Computed values

Ba5Sn3 in I4/mcm was studied in r2SCAN, where its mean Bader basin volume (Ba) equals 35.6 Å³ and its mean Bader basin volume (Sn) equals 58.5 Å³.

Within r2SCAN, Rb3V5O14 in P31m is found to have a field gradient Vzz (Rb) of -2.96 ×10²¹ V/m², a field gradient's asymmetry (Rb) of 0.78, a quadrupole coupling size (Rb) of 9.56 MHz and a highest NQR line (Rb) of 5.24 MHz.

Within r²SCAN+rVV10, Al₂O₃ (112̄0) (corundum type) covered by CoAl (110) is found to have a spacing of 1.71 Å.

amorphous Ta52Ti48 oxide was studied in r²SCAN+rVV10 (remark: a learned potential made the glass), where its density equals 6.15 g/cm³.

Within r2SCAN, a random alloy of Mn3Ni0.25Cu0.75N in Pm-3m is found to have a mean sizes of spin moments in atomic spheres (Mn) of 3.07 μB and a mean sizes of spin moments in atomic spheres (Ni) of 0.54 μB.

CaY₂Mg₉ in R3̄m, #166 was studied in r2SCAN, where its mean Bader charge (Ca) equals 1.33 e and its mean Bader charge (Y) equals 1.16 e.

Within r²SCAN with HSE06 band edges, H at an interstitial site in In₂(CN₂)₃ in R3̄c, #167 (at the chemical potential limit most favorable to the defect) is found to have a formation energy with Fermi level in mid gap of 0.71 eV.

Within HSE06 + SOC, mobile holes (h⁺) in sinhalite (MgAlBO₄) is found to have a highest power factor over relaxation time (300 K) of 17 ×10¹⁰ W/(m K² s), a highest power factor over relaxation time (600 K) of 27 ×10¹⁰ W/(m K² s) and a highest power factor over relaxation time (900 K) of 30 ×10¹⁰ W/(m K² s).

Within r²SCAN+rVV10 with HSE06 band edges, a substitutional O impurity at the Cl site in C₁₁H₁₆Cl₃N₅Pd in P1̄, #2 (2i site, fractional coordinates 0.05, 0.89, 0.79, in equilibrium with the competing phases the host would decompose into) is found to have a formation energy with Fermi level at valence band top (charge -1) of 2.44 eV.

Cu at an interstitial site in beta-K₂CO₃ in C2/c, #15 was studied in r²SCAN with HSE06 band edges, where its transition level above valence band (+1/-1) equals 3.74 eV and its transition level below conduction band (+1/-1) equals 2.05 eV.

Within MS-B86bl, Sc₃RhCu₂Al₃ in P6̄2m, #189 is found to have a volume of 17.1 Å³ per atom.

SrLa₃Ni in Pm3̄m, #221 was studied in r2SCAN, where its site moments (Sr) equals 0.10 μB, its site moments (La) equals 0.03 μB and its site moments (Ni) equals 0.13 μB.

YBa₂Ag₃O₆ in P4/mmm, #123 (P = 8 GPa) was studied in optB88-vdW, where its density of states within about 0.4 eV of the Fermi level equals 0.105 states/eV per atom.

Within PBEsol, GdVO₄ in P4/nbm, #125 (uniaxial strain ε = -2% along [110]) is found to have a lowest optical phonon at the zone centre (negative if imaginary) of 103.4 cm⁻¹.

Mobile holes (h⁺) in Ga₂TeSe₂ in Cc, #9 was studied in r²SCAN + SOC, where its Seebeck coefficient at 900 K (doping 1e+18 per cm³) equals 657 μV/K, its Seebeck coefficient at 900 K (doping 1e+19 per cm³) equals 460 μV/K, its Seebeck coefficient at 900 K (doping 1e+20 per cm³) equals 269 μV/K and its Seebeck coefficient at 900 K (doping 1e+21 per cm³) equals 115 μV/K.

CsBC4N4 in I41/a was studied in r2SCAN, where its nearest neighbours (C–N) equals 1.15 Å, its nearest neighbours (B–C) equals 1.59 Å and its nearest neighbours (Cs–N) equals 3.25 Å.